Simulation summary

formula  space group  theory  remark  magnetic moment [μB per formula unit]
magnetite (Fe3O4)  Fd-3m, no. 227  r2SCAN  -  4.00
CsY2CuTeSe3  Cmcm, no. 63  r2SCAN+rVV10  -  0.00
Co4VZrSi4  C2/m, no. 12  optB86b-vdW  -  0.44
β-As2Te3  -  vdW-DF-cx  -  0.00
SrCa4O5  R-3m, no. 166  r2SCAN  -  0.00
NaPtAsS2  Pca2_1, no. 29  rev-vdW-DF2  -  0.00
Pd2HfO6  Pmn2_1, no. 31  r2SCAN  -  0.00
Na2CdGeO4  I-42m, no. 121  r2SCAN  -  0.00
CsVF3  Pm-3m  HSE06  -  0.00
Gd2SbO2  I4/mmm, no. 139  PBEsol  other calculations of this phase find no net moment  13.95
Mn2GeC  P6_3/mmc, no. 194  r2SCAN+rVV10  -  0.00
Ba2FeNbO6  I4/mmm  HSE06  another spin order may be lower  5.00
Ir2FeGa  I4/mmm, no. 139  r2SCAN  -  4.62
FeIr4Ni2Pd  Pm, no. 6  LDA  another spin order may be lower  3.30
Pd6CoAl2  Fmmm, no. 69  PBEsol  another spin order may be lower  2.17
Cr6ReO12  R-3, no. 148  PBE+U  another spin order may be lower  19.0